compound; space group; functional; result
V6S5Cl2; Cm; DFT-r2SCAN; "crystal density 3.97 g/cc; E_hull (compound itself excluded from the hull) 5 meV per atom; cohesive energy (E_coh) 4.90 eV/atom"
TaI3Br2; P63/mmc; optB86b-vdW; "crystal density 4.65 g/cc; E_hull (compound itself excluded from the hull) 77 meV per atom"